Calculated properties

Crystal; Symmetry; Case; Theory; Remark; Result
SrLaIn₂; P2₁/m; -; r²SCAN; -; "permittivity at 633 nm (ε1) 0.45; permittivity at 633 nm (ε2) 18"
Sr₂GaSbO₆; I4/m; Sb on the Ga site, at the allowed chemical potentials that minimize its formation energy; r²SCAN with HSE06 band edges; further charges may be stable; "formation energy with Fermi level at valence band top (charge +2) -4.62 eV; formation energy with Fermi level at valence band top (charge +1) -1.45 eV; formation energy with Fermi level at valence band top (charge 0) 1.78 eV"
TaNiP; Pnma; -; r²SCAN with spin–orbit coupling; The undoped crystal's own electrons and holes change the coefficient by 10 μV/K or more up to 10²¹ per cm³ at 300 K, up to 10²¹ at 600 K and up to 10²¹ at 900 K, and the second set's often at heavier doping and lower temperature too. Those values hang on the overlap, and on giving electrons and holes the same relaxation time. r2SCAN can close a real gap. HSE06 gives these bands no gap; "undoped Seebeck coefficient (c, 300 K) 52 μV/K; undoped Seebeck coefficient (c, 600 K) 44 μV/K; undoped Seebeck coefficient (c, 900 K) 29 μV/K"
SrCa₄Au₂; P2₁/m; -; r²SCAN; -; "electrons per atom (filled shells, Au 5d) 9.9; band centre from the Fermi level (filled shells, Au 5d) -4.81 eV"
chalcopyrite zinc tin nitride; I4̄2d; missing Zn atom, chemical potentials set by the host's decomposition products; r²SCAN with HSE06 band edges; further charges may be stable; formation energy with Fermi level in mid gap 4.58 eV
SrPt₃In₂; P6/mmm; at the lattice parameters of SrPt₃Al₂; r²SCAN; without LO-TO splitting; top optical phonon 314 cm⁻¹
TaSiN₃; C2/m; -; a fit to the RPA's screening (on r²SCAN's bands); -; inverse range of the screening 1.44 Å⁻¹
Ti5Cu7; P-3m1; -; SevenNet-l3i5 (machine-learned potential); -; volume 14.0 Å³ per atom
AgInS2; Pna21; (010) surface, ending in AgInS2 over AgInS2; r²SCAN; -; surface energy 0.42 J/m²
Ba6Gd2W3O18; R-3m; -; HSE06; -; "calculated least direct gap 4.15 eV; calculated band gap with spin-orbit coupling 4.03 eV"
Y₁₀NiZn₃; P6₃/mmc; -; r²SCAN; -; "field gradient Vzz (Ni) 10.2 ×10²¹ V/m²; field gradient's asymmetry (Ni) 0.00; quadrupole coupling size (Ni) 39.9 MHz; highest NQR line (Ni) 19.9 MHz; field gradient Vzz (Zn) 3.35 ×10²¹ V/m²; field gradient's asymmetry (Zn) 0.29"
NiIr₃Sb₈; P2/m; -; r²SCAN; -; "wavelength (dip in reflectance) 670 nm; reflectance (dip in reflectance) 44 %"
MnGaSi; Pnma; -; HSE06; -; calculated smallest direct gap 1.985 eV
CsFe₆Co₁₄Ga₁₀; P4̄m2; -; r²SCAN; -; "density 7.76 g/cm³; energy above competing phases 51 meV/atom; cohesive energy 4.17 eV/atom; states at Fermi level 0.33 per eV per atom"
La₃Pt₄Ge₆; P2₁/m; -; r²SCAN; -; resistivity times mean free path along worst axis 48.8 ×10⁻¹⁶ Ω m²
La₂TaON₃; Immm; -; r²SCAN; -; "electron mass (along b) 0.19 m_e; electron mass (along a) 0.26 m_e"
AcFe3(BO3)4; R32; -; r²SCAN+U; -; "electron density of states mass 27 m_e; effective density of conduction states at 300 K 3.5e+21 per cm³; distance to the next conduction band of its spin 0.00 eV; hole mass 3.0 m_e; hole density of states mass 3.0 m_e; effective density of valence states at 300 K 1.3e+20 per cm³"
UTe₄Br₅; P1̄; (010) facet, Br termination above Br and Te; r²SCAN+rVV10; -; "filled surface states above valence top 0.25 eV; tensile surface stress averaged over directions 0.2 N/m"
Pa₂NiC₂; I4/mmm; -; r²SCAN; -; "states at the Fermi level per eV per atom of its element (Pa 6d) 0.25; states at the Fermi level per eV per atom of its element (Pa 5f) 0.66; states at the Fermi level per eV per atom of its element (Ni 3d) 0.22; states at the Fermi level per eV per atom of its element (C 2p) 0.047"
P4̄m2 Si₃Ge(110) [diamond structure (100)] covered by I4₁/a BaMoO₄(001); -; -; r²SCAN+rVV10 with HSE06 band edges; -; "valence offset (film less substrate) -4.30 eV; conduction offset (film less substrate) 0.40 eV"
Ba2GdInSe5; Cmc21; at 600 K; r²SCAN+rVV10; -; "lattice thermal conductivity 0.92 W/(m K); isotopically pure lattice thermal conductivity 0.93 W/(m K); lattice thermal conductivity in 100 nm grains 0.79 W/(m K); lattice thermal diffusivity 0.67 mm²/s; isochoric heat capacity 1.37 MJ/(m³ K); heat capacity weighted anharmonic linewidth percent of frequency 3.2"
Cs2Na3TlO4; P21/c; (001) surface, ending in Na over Na and O; r²SCAN; -; calculated gap at face 2.04 eV
Ni₃Rh₄Ir₂; C2/m; -; r²SCAN; -; "log moment slope with log volume 3.84; hydrostatic bulk modulus 261 GPa"
NiMn(SeO₄)₂; P3̄m1; (101̄2) facet, O termination above 2 O; r²SCAN+U; -; calculated gap at face 2.18 eV
NaLiCuF₆; P3̄1c; -; PBEsol; -; energy of formation -1.93 eV per atom
Ti3Ir2Pt; P4/mmm; -; HSE06; -; bulk modulus 240 GPa
ThCr2Si2-type SrCo₂Si₂; -; (001) in-plane biaxial strain of +1%; r²SCAN; -; lowest optical phonon at the zone centre (negative if imaginary) 153.2 cm⁻¹
Rb₂InRhO₄; P3̄m1; -; r²SCAN; -; "mean Bader basin volume (Rb) 20.2 Å³; mean Bader basin volume (In) 12.1 Å³; mean Bader basin volume (Rh) 13.4 Å³; mean Bader basin volume (O) 12.4 Å³"
SnPbInI₇; Cm; -; PBEsol; -; "lowest optical phonon at the zone centre (negative if imaginary) 11.91 cm⁻¹; mean electronic relative permittivity 7.747; long-wavelength refractive index (mean over directions) 2.783"
RbGeF₂Cl; P2₁/m; (010) facet, 18.0 Å thick film; r²SCAN-L; -; surface electron affinity 2.19 eV
SrScRuO₆; P312; -; r²SCAN; -; "unscreened plasma energy of free electrons 0.28 eV; lowest plasmon 8.52 eV; sunlight absorbed by an opaque piece 70 %; daylight through a 10 nm film 47 %; width of hyperbolic range 0.19 eV; mean interband ε2 from 800 to 2500 nm 2.6"
ZnInCl3; P1; -; HSE06; -; calculated band gap 3.94 eV